When V$_5$Se$_2$S$_6$ (C2/m) is calculated with r²SCAN, the site-projected magnetic moment of Se is -0.11 Bohr magnetons.

We ran HSE06 + spin-orbit coupling on hole-type charge carriers in YZnAsO (P4/nmm) and found that its Seebeck coefficient at 300 K and a carrier concentration of 1e+18 cm⁻³ is 532 μV/K, its Seebeck coefficient at 300 K and a carrier concentration of 1e+19 cm⁻³ is 346 μV/K, its Seebeck coefficient at 300 K and a carrier concentration of 1e+20 cm⁻³ is 193 μV/K and its Seebeck coefficient at 300 K and a carrier concentration of 1e+21 cm⁻³ is 59 μV/K.